Simulation summary

Zn2O2H2 (Pmn21, orthorhombic) was studied in r2SCAN meta-GGA, where its unit-cell volume (Z = 2) equals 127.6 Å³.
Tl2PdSr (Cmcm, orthorhombic) was studied in r²SCAN+rVV10, where its unit-cell volume (Z = 4) equals 403.4 Å³.
Al4Au2Ni3 (I4/mmm, tetragonal) was studied in r2SCAN meta-GGA, where its unit-cell volume equals 239.6 Å³, its number of atoms in the cell equals 18 and its volume per atom equals 13.31 Å³.
Within r²SCAN+U+rVV10, KCuVCl6 (C2) is found to have a unit-cell volume of 458.3 Å³ and a number of atoms in the cell of 18.
Within r2SCAN meta-GGA, PuCaLiF8 (C2, monoclinic) is found to have a unit-cell volume (22 atoms) of 286.0 Å³.
Within SevenNet-0+D3(BJ) (machine-learned potential), 3R-moly disulfide is found to have a unit-cell volume (hexagonal axes, Z = 3) of 154.2 Å³.
Ti3Ta4 (P6/mmm, hexagonal) was studied in SCAN+rVV10, where its unit-cell volume equals 120.7 Å³ and its number of formula units Z equals 1.
Within MACE-MPA-0 (machine-learned potential), ZnAg2Sm (R-3m, rhombohedral) (remark: doubtful: it relaxed to a cell whose proportions differ from the given one's by over 8%) is found to have a unit-cell volume (hexagonal axes) of 259.4 Å³ and a number of atoms in the cell of 12.
SrCrO4 (strontium chromate(VI)) (I41/amd, tetragonal) was studied in DFT (PBE), where its unit-cell volume (24 atoms) equals 383.0 Å³.
InAuCl4 (C2/m, monoclinic) was studied in PBE+D3(BJ), where its unit-cell volume equals 311.8 Å³ and its number of atoms in the cell equals 12.
Mn2CdSiO6 (P-3m1, trigonal) was studied in PET-OMat-S (machine-learned potential) (remark: not the ground state), where its unit-cell volume (Z = 1) equals 114.8 Å³.
Within PET-OMat-S (machine-learned potential), AlCoTi2 (P4/mmm, tetragonal) is found to have a unit-cell volume of 58.96 Å³ and a number of atoms in the cell of 4.
Within r²SCANh, monoclinic copper monoxide (C2/c, monoclinic) (remark: it relaxed far from the starting structure) is found to have a unit-cell volume (8 atoms) of 85.20 Å³.
Within DFT (PBEsol), Ir3CoFe2Ti6 (I4mm, tetragonal) is found to have a unit-cell volume of 326.4 Å³, a number of formula units Z of 2 and a volume per atom of 13.60 Å³.
Within PET-MAD-S 1.6 (machine-learned potential), PdNa2I2Br4 (I4/mmm, tetragonal) is found to have a unit-cell volume of 566.1 Å³ and a number of formula units Z of 2.
Al7NP6 (I-4m2, tetragonal) was studied in DFT (PBEsol), where its unit-cell volume (Z = 2) equals 520.9 Å³.
RhIrCr2 (P4/mmm, tetragonal) was studied in r2SCAN meta-GGA, where its unit-cell volume (Z = 1) equals 50.96 Å³.
ScCaNaF6 (P3, trigonal) was studied in PET-MAD-S 1.6 (machine-learned potential), where its unit-cell volume (9 atoms) equals 99.91 Å³.
Within r2SCAN meta-GGA, AlInSb2 (R3m, rhombohedral) is found to have a unit-cell volume (hexagonal axes) of 387.3 Å³ and a number of atoms in the cell of 12.
Within OFR2, Ni3Co (P63/mmc, hexagonal) is found to have a unit-cell volume of 83.60 Å³ and a number of formula units Z of 2.
PbInPd6 (P4/mmm, tetragonal) was studied in r2SCAN meta-GGA, where its unit-cell volume (8 atoms) equals 132.1 Å³.
Within PET-OMat-S (machine-learned potential), MnP-type palladium monogermanide is found to have a unit-cell volume (Z = 4) of 133.0 Å³ and a volume per atom of 16.63 Å³.
Ga3AuPt2Mg3 (P-62m, hexagonal) was studied in DFT (PBEsol), where its unit-cell volume (9 atoms) equals 154.5 Å³ and its volume per atom equals 17.16 Å³.
Zn3MgSe3Te (Amm2, orthorhombic) was studied in DFT-LDA, where its unit-cell volume equals 387.3 Å³ and its number of formula units Z equals 2.